{"compound": "B2 IrAl", "space_group": "No. 221", "method": "LAK", "unit-cell volume [Å³]": 27.06, "number of atoms in the cell": 2}
{"compound": "Ta2NiOs3Rh2", "space_group": "No. 99", "method": "DFT-r2SCAN", "unit-cell volume [Å³]": 114.5, "number of formula units Z": 1}
{"compound": "argutite (GeO2)", "method": "DFT-PBEsol", "unit-cell volume (Z = 2) [Å³]": 56.91}
{"compound": "MgZnGe2P4", "space_group": "No. 82", "method": "DFT-PBEsol", "unit-cell volume [Å³]": 333.1, "number of formula units Z": 2, "volume per atom [Å³]": 20.82}